Simulation summary

Task: estimate the r2SCAN+U result for ClO4PU (Cmcm).
Answer: vib. entropy (50 K) 14.7 J/(mol K), vib. entropy (100 K) 46.9 J/(mol K), vib. entropy (200 K) 105.7 J/(mol K), vib. entropy (298 K) 151.9 J/(mol K), vib. entropy (600 K) 251.3 J/(mol K) and vib. entropy (1000 K) 333.9 J/(mol K)

Q: What does r2SCAN meta-GGA give for MgMn4S8Zn (C2/m)?
A: The distance to the convex hull is 80 meV per atom, the crystal binding energy relative to isolated atoms is 3.79 eV/atom, the density of states at the Fermi level is 0.07 per eV per atom, the unrenormalized Sommerfeld coefficient γ0 is 2.4 mJ/(mol K²) and the density ρ is 3.62 g cm⁻³.

Q: What does r2SCAN, harmonic, at constant volume give for Li4Cu3Ge2C6 (P321)?
A: The Cv (r2SCAN, harmonic, T = 298 K) is 256 J/(mol K).

Task: estimate the r2SCAN meta-GGA result for AuGePd2Sr (P4/nmm).
Answer: distance to the convex hull 43 meV per atom, crystal binding energy relative to isolated atoms 4.12 eV/atom, density of states at the Fermi level 0.38 per eV per atom, unrenormalized Sommerfeld coefficient γ0 4.45 mJ/(mol K²), density ρ 9.35 g cm⁻³ and heat of formation with spin-orbit effects included -0.664 eV/atom

Task: estimate the r2SCAN meta-GGA result for Pd2ZnZr2 (P4/mbm).
Answer: distance to the convex hull 61 meV per atom, crystal binding energy relative to isolated atoms 4.78 eV/atom, density of states at the Fermi level 0.73 per eV per atom, unrenormalized Sommerfeld coefficient γ0 8.60 mJ/(mol K²) and density ρ 8.31 g cm⁻³

Q: What does PBEsol+DMFT give for Al2CoHfIr2Ti2 (P-4m2)?
A: The Sommerfeld constant is 15.744 mJ/(mol K²).

Q: What does r2SCAN+rVV10 give for GeS2Se2Sr2 (P21/m)?
A: The heat capacity at constant volume (50 K) is 67.2 J/(mol K), the heat capacity at constant volume (100 K) is 116.2 J/(mol K), the heat capacity at constant volume (200 K) is 151.9 J/(mol K), the heat capacity at constant volume (298 K) is 163.1 J/(mol K), the heat capacity at constant volume (600 K) is 171.5 J/(mol K) and the heat capacity at constant volume (1000 K) is 173.6 J/(mol K).

Task: estimate the r2SCAN meta-GGA result for AuMg6Pt2 (P-3m1).
Answer: distance to the convex hull 66 meV per atom, crystal binding energy relative to isolated atoms 3.38 eV/atom, density of states at the Fermi level 0.32 per eV per atom, unrenormalized Sommerfeld coefficient γ0 6.84 mJ/(mol K²), density ρ 7.51 g cm⁻³ and heat of formation with spin-orbit effects included -0.581 eV/atom

Task: estimate the r2SCAN meta-GGA result for Ag3La3Zn8 (Immm).
Answer: distance to the convex hull 10 meV per atom, crystal binding energy relative to isolated atoms 2.63 eV/atom, density of states at the Fermi level 0.53 per eV per atom, unrenormalized Sommerfeld coefficient γ0 17.6 mJ/(mol K²) and density ρ 7.53 g cm⁻³

Task: estimate the r2SCAN meta-GGA result for Ga8Mg3Zn3 (Immm).
Answer: distance to the convex hull 50 meV per atom, crystal binding energy relative to isolated atoms 2.36 eV/atom, density of states at the Fermi level 0.31 per eV per atom, unrenormalized Sommerfeld coefficient γ0 10.1 mJ/(mol K²) and density ρ 5.61 g cm⁻³

Task: estimate the r2SCAN meta-GGA result for AlGa4Rh (I4/mcm).
Answer: distance to the convex hull 27 meV per atom, crystal binding energy relative to isolated atoms 3.76 eV/atom, density of states at the Fermi level 0.42 per eV per atom, unrenormalized Sommerfeld coefficient γ0 6.00 mJ/(mol K²) and density ρ 6.87 g cm⁻³

Task: estimate the r2SCAN meta-GGA result for Mg5Ni (C2/m).
Answer: distance to the convex hull 40 meV per atom, crystal binding energy relative to isolated atoms 2.22 eV/atom, density of states at the Fermi level 0.32 per eV per atom, unrenormalized Sommerfeld coefficient γ0 4.56 mJ/(mol K²) and density ρ 2.59 g cm⁻³

Q: What does r2SCAN meta-GGA give for GaLi2Mo4O16Rb3 (I-42d)?
A: The vib. entropy (50 K) is 109 J/(mol K), the vib. entropy (100 K) is 255 J/(mol K), the vib. entropy (200 K) is 494 J/(mol K), the vib. entropy (298 K) is 673 J/(mol K), the vib. entropy (600 K) is 1056 J/(mol K) and the vib. entropy (1000 K) is 1368 J/(mol K).

Task: estimate the PBEsol+DMFT result for Ni4Zn3 (I4/mmm).
Answer: Sommerfeld constant 18.501 mJ/(mol K²)

Task: estimate the PBEsol+DMFT result for GeSe4Ti (I41/a).
Answer: Sommerfeld constant 3.426 mJ/(mol K²)

Task: estimate the r2SCAN meta-GGA result for GeLaRh (I41md).
Answer: distance to the convex hull 22 meV per atom, crystal binding energy relative to isolated atoms 5.38 eV/atom, density of states at the Fermi level 0.55 per eV per atom, unrenormalized Sommerfeld coefficient γ0 3.87 mJ/(mol K²) and density ρ 7.69 g cm⁻³

Q: What does PBEsol+DMFT give for MnMoNbTa (Imm2)?
A: The Sommerfeld constant is 8.212 mJ/(mol K²).

Task: estimate the DFT (PBEsol) result for AgAsBa (P-6m2).
Answer: lowest Γ-point phonon frequency excluding acoustic modes (imaginary reported as negative) 77.78 cm⁻¹, αV/3 (300 K) 15.14 ppm/K, linear thermal expansion coefficient perpendicular to the c axis at 300 K 12.33 ppm/K, αc at 300 K 20.76 ppm/K, Grüneisen γ(300 K) 1.539 and heat capacity Cp at 300 K 74.76 J/(mol K)

Q: What does r2SCAN meta-GGA give for Mg2Sc4Zr (Cmmm)?
A: The distance to the convex hull is 103 meV per atom, the crystal binding energy relative to isolated atoms is 3.53 eV/atom, the density of states at the Fermi level is 0.94 per eV per atom, the unrenormalized Sommerfeld coefficient γ0 is 15.54 mJ/(mol K²) and the density ρ is 3.09 g cm⁻³.

Task: estimate the r2SCAN meta-GGA result for ScHfAg6 (Pmm2).
Answer: distance to the convex hull 49 meV per atom, crystal binding energy relative to isolated atoms 3.55 eV/atom, density of states at the Fermi level 0.45 per eV per atom, unrenormalized Sommerfeld coefficient γ0 8.56 mJ/(mol K²), density ρ 10.04 g cm⁻³ and heat of formation with spin-orbit effects included -0.097 eV/atom

Q: What does r2SCAN meta-GGA give for B7Sc3W (Cmcm)?
A: The distance to the convex hull is 62 meV per atom, the crystal binding energy relative to isolated atoms is 6.54 eV/atom, the density of states at the Fermi level is 0.11 per eV per atom, the unrenormalized Sommerfeld coefficient γ0 is 3.0 mJ/(mol K²), the density ρ is 5.72 g cm⁻³ and the heat of formation with spin-orbit effects included is -0.774 eV/atom.

Q: What does r2SCAN meta-GGA give for InTh2Zn2 (Cmmm)?
A: The distance to the convex hull is 0.0 meV per atom, the crystal binding energy relative to isolated atoms is 3.82 eV/atom, the density of states at the Fermi level is 0.65 per eV per atom, the unrenormalized Sommerfeld coefficient γ0 is 7.70 mJ/(mol K²), the density ρ is 9.71 g cm⁻³ and the heat of formation with spin-orbit effects included is -0.380 eV/atom.

Task: estimate the PBEsol+DMFT result for the (110) surface of HfPd2In (P4/mmm) (4.7 Å film).
Answer: Sommerfeld constant 4.836 mJ/(mol K²)

Q: What does r2SCAN meta-GGA give for C3TaZr2 (I4/mmm)?
A: The distance to the convex hull is 30 meV per atom, the crystal binding energy relative to isolated atoms is 7.94 eV/atom, the density of states at the Fermi level is 0.21 per eV per atom, the unrenormalized Sommerfeld coefficient γ0 is 3.06 mJ/(mol K²), the density ρ is 8.96 g cm⁻³ and the heat of formation with spin-orbit effects included is -0.907 eV/atom.